First-principles data

Crystal  Space group  System  Method  Remark  Result
amorphous silicon germanium aluminum boron oxide (Ge/(Si+Ge+Al+B) = 0.29, Al/(Si+Ge+Al+B) = 0.13, B/(Si+Ge+Al+B) = 0.12)  -  -  r²SCAN with HSE06's shift  a learned potential made the glass  calculated optical band gap (Tauc) 5.728 eV; optical constant n at 633 nm 1.535
ScZr2Zn5  I4/mmm  -  r²SCAN  -  elastic shear modulus 42.4 GPa; modulus of elasticity 112 GPa; Poisson's ratio ν 0.32; crystallographic density Dx 6.76 g cm⁻³; bulk modulus B 101 GPa; AU 2.0
tetragonal FeNi(100)/orthorhombic MoO3(100) interface  -  -  r²SCAN+rVV10  -  closest atomic contact across the interface 1.89 Å; interface dipole barrier -2.60 eV
Zn16Zr15TiN32  P3m1  -  r²SCAN  -  static k value 40.6
amorphous P8Se92  -  -  r²SCAN+rVV10  a learned potential made the glass; its conductivities tend to be high  minimum thermal conductivity at 300 K (Cahill-Pohl model) 0.23 W m-1 K-1; high-temperature minimum thermal conductivity (Cahill model) 0.23 W m-1 K-1; longitudinal acoustic velocity 2.01 km s⁻¹; S-wave velocity 1.06 km s⁻¹
TlLaCu2F8  I422  -  r²SCAN  -  heat of formation -2.71 eV atom⁻¹
TiV5Ga2  P-4m2  -  PBEsol  -  mean atomic volume 13.6 Å^3/atom
Sr5Pd2Bi5  C2/m  -  r²SCAN+rVV10  -  N(EF) with SOC 0.22 per eV per atom
Pt2Cu5Al  Pbam  -  r²SCAN  -  calculated electronic band gap 0.00 eV
TiNb3  Immm  -  r²SCAN  -  mean atomic volume 17.8 Å^3/atom
ScZr2Ni2  P4/mbm  (100) surface, 3.6 Å film  MS0  doubtful: it includes the strain energy of another functional's geometry  surface formation energy 1.86 J/m2
cubic magnesium silicide  -  -  HSE06+SOC  -  thermopower S (undoped, T = 300 K) -132 μV/K; thermopower S (undoped, T = 600 K) -41 μV/K; thermopower S (undoped, T = 900 K) -29 μV/K